Simulation summary

double perovskite Sr2YTaO6, hole trapped by its own lattice distortion / r2SCAN / trapping energy 0.72 eV / level above valence band 1.89 eV / distortion energy 1.17 eV / hopping barrier 0.33 eV
pseudowollastonite-type BaGeO3 (C2/c), self-trapped hole / r2SCAN / trapping energy 0.85 eV / level above valence band 2.07 eV / distortion energy 1.22 eV / hopping barrier 0.35 eV
monoclinic Ti3O3N2 (Cm), hole trapped by its own lattice distortion / r2SCAN / trapping energy 0.02 eV / level above valence band 0.82 eV / distortion energy 0.80 eV
rhombohedral Ba3Lu4O9 (R3), self-trapped electron polaron / r2SCAN (remark: no self-trapped carrier was found) / trapping energy 0.00 eV
monoclinic Bi14O16(SeO4)5 (C2), self-trapped electron polaron / r2SCAN / trapping energy 1.32 eV / level below conduction band 2.88 eV / distortion energy 1.56 eV
KTP-type KSnO(PO4), self-trapped electron polaron / r2SCAN / trapping energy 0.40 eV / level below conduction band 2.12 eV / distortion energy 1.72 eV
tetragonal In2TeSe4 (I4/m), self-trapped electron polaron / r²SCAN+rVV10 (remark: no self-trapped carrier was found) / trapping energy 0.00 eV
1T-HfSe2, hole trapped by its own lattice distortion / r²SCAN+rVV10 (remark: no self-trapped carrier was found) / trapping energy 0.00 eV
stannite CuZn2GaS4, hole trapped by its own lattice distortion / r2SCAN (remark: no self-trapped carrier was found) / trapping energy 0.00 eV
orthorhombic SrSnS3 (Pnma), hole trapped by its own lattice distortion / r2SCAN / trapping energy 0.13 eV / level above valence band 0.40 eV / distortion energy 0.27 eV
rhombohedral Mg3TeO6 (R3), self-trapped electron polaron / r2SCAN / trapping energy 0.63 eV / level below conduction band 2.27 eV / distortion energy 1.64 eV / hopping barrier 0.61 eV
diamond cubic Si (Fd-3m), hole trapped by its own lattice distortion / r2SCAN (remark: no self-trapped carrier was found) / trapping energy 0.00 eV
monoclinic Sr2Bi2O5 (P21/m), hole trapped by its own lattice distortion / r2SCAN / trapping energy 0.11 eV / level above valence band 1.19 eV / distortion energy 1.08 eV
monoclinic B4C (Cm), self-trapped electron polaron / r2SCAN (remark: no self-trapped carrier was found) / trapping energy 0.00 eV